Calculated properties

compound & space group & case & method & remark & result \\
\hline
HgCd3Se4 & P-43m & - & r²SCAN & - & band gap's slope at 300 K -0.10 meV/K; band gap's zero point shift -44 meV; band gap's shift at 300 K -59 meV; band gap's change from 0 to 300 K -15 meV; mean electronic permittivity 7.80 \\
Y5Ru2Pt & I4/mcm & - & r²SCAN & - & density 7.34 g/cm³ \\
ZrVCu2Si4 & P4mm & - & WC & doubtful: it includes the strain energy of another functional's geometry & energy of formation -0.46 eV/atom \\
ScTaO4 (110) (P2/c) with a LaSb5O12 (10-14) (R-3m) overlayer & - & - & r2SCAN+rVV10 with HSE06 band edges & - & valence offset (film less substrate) 0.69 eV; conduction offset (film less substrate) -0.40 eV \\
ZnPb2S3 & Immm & - & r²SCAN & - & energy of formation -0.62 eV/atom \\
LiTlCeBr6 & P-31c & - & HSE & - & theoretical least direct gap 1.70 eV; theoretical band gap with spin-orbit coupling 1.49 eV; theoretical least direct gap with spin-orbit coupling 1.55 eV \\
monoclinic LaTaO4 & P21/c & W on Ta's site & r2SCAN with HSE06 band edges & - & unpaired electrons (charge +1) 0.00; unpaired electrons (charge 0) 1; unpaired electrons (charge -1) 2; unpaired electrons (charge -2) 3 \\
NbCoSn & P-62m & - & PET-OMat-S (machine-learned potential) & without LO-TO splitting & top optical phonon 261 cm-1 \\
InAlNAs & P3m1 & - & r²SCAN & - & volume 18.8 Å³/atom \\
MgZn3Se4 (110) & P-43m & - & r²SCAN & - & surface energy 0.45 J/m2 \\
PdO2 & P42/mnm & (001) surface, ending in half a plane of PdO2 over PdO2 & r²SCAN & - & surface energy 1.84 J/m2 \\
LaYTe3 & Cmcm & Mg(La) defect & r2SCAN+rVV10 with HSE06 band edges & - & transition level above valence band (0/-1) 0.02 eV; transition level below conduction band (0/-1) 0.55 eV \\